Computed values

In experiments on CrB (Cmcm), the formation enthalpy is -75.4 kJ/mol, or -0.391 eV/atom (orthorhombic). rVV10 predicts that orthorhombic chromium monoboride has a formation energy from the elements of -0.47 eV atom⁻¹.

r2SCAN meta-GGA predicts that BaCuScSeS₂ (space group Cmcm, #63) has a formation energy from the elements of -1.81 eV atom⁻¹.

r2SCAN+rVV10 gives C₁₈H₁₀Cl₂Sb₂O₄ (space group P2₁/c, #14) (remark: doubtful: it includes the strain energy of another functional's geometry) a formation energy from the elements of -0.12 eV atom⁻¹.

r2SCAN meta-GGA predicts that Ba₅Si₄ (space group C2/m, #12) has a formation energy from the elements of -0.47 eV atom⁻¹.

PET-OMat-S (machine-learned potential) gives Ag₅Ga₂ (space group P1̄, #2) a formation energy from the elements of -0.03 eV atom⁻¹.

r2SCAN+U predicts that LiCr2Mo3O12 (space group P21/c) has a formation energy from the elements of -2.06 eV atom⁻¹.

r2SCAN meta-GGA gives CoNiIr₄Si₄ (space group P3̄m1, #164) (1/1 superlattice) a formation energy from the elements of -0.59 eV atom⁻¹.

r2SCANh gives β-tantalum oxide nitride (space group P2₁/c, #14) a formation energy from the elements of -2.20 eV atom⁻¹.

r2SCAN meta-GGA predicts that Y12MgCo6 (space group Im-3) has a formation energy from the elements of -0.06 eV atom⁻¹.

HSEsol predicts that YCuZnAs₂ (space group P3m1, #156) has a formation energy from the elements of -0.85 eV atom⁻¹.

r2SCAN+rVV10 gives V₃PdSb₃ (space group P2₁, #4) a formation energy from the elements of -0.27 eV atom⁻¹.

MACE-MPA-0 (machine-learned potential) predicts that Cs₂H₄AsPO₈ (space group C2, #5) has a formation energy from the elements of -1.78 eV atom⁻¹.